According to r2SCAN+rVV10, triclinic RhBi$_{2}$ has a conventional cell volume of 305.2 Å³ and a number of formula units Z of 4.

According to DFT (r2SCAN), Co$_{3}$Au$_{3}$Sn$_{2}$ [No. 115] (remark: doubtful) has a conventional cell volume (8 atoms) of 132.1 Å³.

At the DFT (r2SCAN) level, MnCoRhSb [No. 216] shows a conventional cell volume of 234.7 Å³, a number of formula units Z of 4 and a volume per atom of 14.67 Å³.

At the DFT (r2SCAN) level, AcCl$_{2}$F [No. 194] shows a conventional cell volume of 211.2 Å³ and a number of atoms in the cell of 8.

At the DFT (r2SCAN) level, niobium phosphide [No. 109] shows a conventional cell volume (8 atoms) of 127.4 Å³ and a volume per atom of 15.92 Å³.

According to DFT (r2SCAN), Cs5K4Au [I4/m] has a conventional cell volume of 1893 Å³ and a number of atoms in the cell of 20.

At the optPBE-vdW level, Ta3VCo2 [Fmm2] shows a conventional cell volume of 359.3 Å³ and a number of formula units Z of 4.

According to PET-OMat-S (machine-learned potential), Li2HfVO4 [P4/mmm] has a conventional cell volume (8 atoms) of 77.67 Å³.

According to DFT (PBE), GePSe$_{3}$ [No. 14] has a conventional cell volume of 525.1 Å³ and a number of atoms in the cell of 20.

According to DFT (PBE), MgGa2SiN4 [Pc] has a conventional cell volume of 180.6 Å³ and a number of formula units Z of 2.

At the DFT (PBEsol) level, Ti4Al2CN [P-3m1] shows a conventional cell volume of 105.9 Å³ and a number of atoms in the cell of 8.

At the DFT (r2SCAN) level, BaLaCoO$_{4}$ [No. 65] shows a conventional cell volume of 386.1 Å³ and a number of formula units Z of 4.

At the DFT (r2SCAN) level, MgNpO$_{4}$ [No. 65] shows a conventional cell volume of 148.2 Å³, a number of formula units Z of 2 and a volume per atom of 12.35 Å³.

At the DFT (r2SCAN) level, Sc$_{4}$Cu$_{3}$Ga$_{16}$ [No. 123] shows a conventional cell volume (Z = 1) of 383.2 Å³.

At the RPBE+D3 level, InGaO$_{3}$ [No. 155] shows a conventional cell volume (hexagonal axes) of 350.5 Å³ and a number of atoms in the cell of 30.

At the r2SCAN+rVV10 level, (BF$_{3}$)$_{2}$(PF$_{3}$) [No. 156] shows a conventional cell volume (Z = 1) of 199.3 Å³.